Calculated properties

When triiron tetraoxide [F-43m, no. 216] is calculated with PET-OMat-S (machine-learned potential), the unit-cell volume is 629.1 Å³ and the number of formula units Z is 8.
We ran r2SCAN on trirhenium nonaiodide [R-3m, no. 166] and found that its unit-cell volume (hexagonal axes, 72 atoms) is 2881 Å³.
When NbWRh6 [P-6m2] is calculated with r2SCAN, the unit-cell volume is 113.8 Å³ and the number of formula units Z is 1.
We ran r2SCAN+rVV10 on MoWVReTe8 [Cm] and found that its unit-cell volume (24 atoms) is 613.4 Å³.
We ran LDA on intermetallic NbMoIrPt [Pmm2, no. 25] and found that its unit-cell volume (Z = 1) is 59.72 Å³.
We ran r2SCAN on the potassium sodium chloride KNa4Cl5 [R-3m, no. 166] and found that its unit-cell volume (hexagonal axes) is 710.7 Å³, its number of formula units Z is 3 and its volume per atom is 23.69 Å³.
When Ba2NiGe2P5 [C2/m, no. 12] is calculated with r2SCAN, the unit-cell volume is 921.2 Å³, the number of atoms in the cell is 40 and the volume per atom is 23.03 Å³.
We ran PBEsol on the barium zirconium titanium oxide Ba2ZrTiO6 [P4mm, no. 99] and found that its unit-cell volume is 136.9 Å³ and its number of atoms in the cell is 10.
When ThPtP [P-6m2] is calculated with r2SCAN, the unit-cell volume is 61.35 Å³ and the number of formula units Z is 1.
We ran r2SCAN+D3(BJ) on the tantalum vanadium germanide TaVGe [P4/nmm, no. 129] and found that its unit-cell volume is 89.61 Å³ and its number of atoms in the cell is 6.
When Li3Mg8Ag [C2/m] is calculated with r2SCAN, the unit-cell volume (24 atoms) is 481.7 Å³ and the volume per atom is 20.07 Å³.
We ran r2SCAN+SOC on iridium monoboride [Cmcm, no. 63] and found that its unit-cell volume (8 atoms) is 91.92 Å³.
When the magnesium cadmium oxide Mg3CdO4 [C2/m, no. 12] is calculated with r2SCAN, the unit-cell volume is 165.1 Å³ and the number of formula units Z is 2.
When CaFeO3 [Pnma] is calculated with PBEsol, the unit-cell volume is 203.1 Å³ and the number of formula units Z is 4.
We ran PBEsol on hexagonal samarium sesquioxide [P-3m1, no. 164] and found that its unit-cell volume is 69.95 Å³ and its number of atoms in the cell is 5.
When the silver zinc indium telluride AgZnInTe3 [C222, no. 21] is calculated with r2SCAN, the unit-cell volume (24 atoms) is 771.4 Å³ and the volume per atom is 32.14 Å³.
We ran HSE06 on Fe2Au5Si [Pbam] (remark: not the ground state) and found that its unit-cell volume is 262.5 Å³ and its number of formula units Z is 2.
When the hafnium germanide Hf2Ge [I4/mcm, no. 140] is calculated with PBEsol, the unit-cell volume (Z = 4) is 225.4 Å³.
When anatase titanium(IV) oxide [I41/amd, no. 141] is calculated with r2SCAN+rVV10, the unit-cell volume is 136.7 Å³ and the number of atoms in the cell is 12.
We ran r2SCAN+rVV10 on InSe [Pnnm] and found that its unit-cell volume (Z = 4) is 210.5 Å³ and its volume per atom is 26.31 Å³.
We ran PET-OMat-S (machine-learned potential) on Fe2Al [I41/amd] and found that its unit-cell volume is 295.3 Å³ and its number of atoms in the cell is 24.
We ran PBEsol on BaNiS3 [P63/mmc] and found that its unit-cell volume (Z = 2) is 204.7 Å³ and its volume per atom is 20.47 Å³.
We ran r2SCAN on intermetallic Ta2CuZn3 [P63/mmc, no. 194] and found that its unit-cell volume is 171.2 Å³ and its number of atoms in the cell is 12.
When TiNiP [P63/mmc] is calculated with PBEsol, the unit-cell volume is 77.03 Å³ and the number of atoms in the cell is 6.